DFT results

Calculations on Ta5Mo3 (P4/mmm) with MACE-MPA-0 (machine-learned potential) yield a cell volume (Z = 1) of 137.3 Å³.
Calculations on GaInBP3 (P3m1) with DFT (PBEsol) yield a cell volume of 112.5 Å³ and a number of formula units Z of 1.
With MACE-MPA-0 (machine-learned potential), we obtain for cubic TiMoAl (F-43m) a cell volume of 224.9 Å³ and a number of formula units Z of 4.
Calculations on rock-salt ScN (Fm-3m) with r2SCAN meta-GGA yield a cell volume of 90.96 Å³ and a number of atoms in the cell of 8.
With r2SCAN meta-GGA, we obtain for triclinic Bi4Cu3V2O14 (P-1) a cell volume of 308.9 Å³, a number of formula units Z of 1 and a volume per atom of 13.43 Å³.
Calculations on tetragonal TiHfSb (I4mm) with r2SCAN meta-GGA yield a cell volume (6 atoms) of 119.9 Å³ and a volume per atom of 19.98 Å³.
With r2SCAN+U, we obtain for orthorhombic Sr4CoRuO8 (Cmmm) a cell volume (28 atoms) of 383.9 Å³ and a volume per atom of 13.71 Å³.
With r2SCAN meta-GGA, we obtain for orthorhombic Pu3Co (Cmcm) a cell volume (Z = 4) of 376.2 Å³.
With r2SCAN meta-GGA, we obtain for orthorhombic Tm5Pb2Ge2 (Cmce) a cell volume (Z = 4) of 923.4 Å³.
Calculations on cubic perovskite SrNbO3 with DFT (PBEsol) yield a cell volume (Z = 1) of 64.89 Å³.
With r2SCAN+U, we obtain for orthorhombic Mo2O3(PO4)2 (Fmm2) a cell volume of 1644 Å³ and a number of atoms in the cell of 120.
With DFT (PBE), we obtain for BiI3 (P63/m) a cell volume of 465.4 Å³ and a number of atoms in the cell of 8.
With r2SCAN meta-GGA, we obtain for hexagonal TaSi2N4 (P6_3/mmc) a cell volume (Z = 2) of 151.1 Å³.
Calculations on tetragonal NdRu2P2 (I4/mmm) with r2SCAN meta-GGA yield a cell volume (10 atoms) of 168.9 Å³ and a volume per atom of 16.89 Å³.
With r2SCAN meta-GGA, we obtain for cubic MnFeRuGe (F-43m) a cell volume of 204.5 Å³ and a number of atoms in the cell of 16.
Calculations on Ti2Co3IrPt2 (C2/m) with MACE-MPA-0 (machine-learned potential) yield a cell volume of 217.9 Å³ and a number of formula units Z of 2.
With DFT (PBE), we obtain for monoclinic Ho2TmNbO7 (Cm) a cell volume of 291.9 Å³ and a number of atoms in the cell of 22.
With r2SCAN meta-GGA, we obtain for rhombohedral Ca4PdO6 (R-3c) a cell volume (hexagonal axes, Z = 6) of 834.2 Å³.
With DFT-LDA, we obtain for cubic tin(IV) oxide (Fd-3m) a cell volume of 678.8 Å³ and a number of atoms in the cell of 24.
Calculations on Pb4Sn2Ta2O13 (C2221) with r2SCAN meta-GGA yield a cell volume of 1205 Å³ and a number of formula units Z of 4.
Calculations on trigonal Sn2As2Te5 (P-3m1) with r2SCAN+rVV10 yield a cell volume of 265.1 Å³ and a number of atoms in the cell of 9.
With HSE06 hybrid DFT, we obtain for triclinic cupric tungstate (P-1) a cell volume (12 atoms) of 136.7 Å³.
With DFT (PBEsol), we obtain for rhombohedral Ba4MgS5 (R-3m) a cell volume (hexagonal axes, 30 atoms) of 855.6 Å³.
With MACE-MPA-0 (machine-learned potential), we obtain for orthorhombic NbW (Cmme) a cell volume (Z = 4) of 136.7 Å³.
Calculations on monoclinic AgSn (P2_1/m) with r2SCAN meta-GGA yield a cell volume (Z = 2) of 87.85 Å³.
Calculations on trigonal CdHgSSe (P3m1) with LAK yield a cell volume of 116.0 Å³ and a number of formula units Z of 1.
Calculations on monoclinic W2MoHfSi5 (Cm) with DFT (PBEsol) yield a cell volume (18 atoms) of 260.9 Å³.
With r2SCAN meta-GGA, we obtain for trigonal Ti4Cd5N3 (P-3m1) a cell volume (12 atoms) of 177.4 Å³.
With r2SCAN meta-GGA, we obtain for K2CaP2O6 (R-3m) a cell volume (hexagonal axes, Z = 3) of 496.7 Å³.
Calculations on trigonal LaNiO6I (P312) with HSE06 hybrid DFT yield a cell volume (Z = 1) of 120.6 Å³.
Calculations on tetragonal LiKSO4 (I-4) with MS-B86bl yield a cell volume (Z = 2) of 234.7 Å³.
Calculations on rhombohedral TiTa2VC3 (R3m) with PET-OMat-S (machine-learned potential) yield a cell volume (hexagonal axes, 21 atoms) of 245.1 Å³.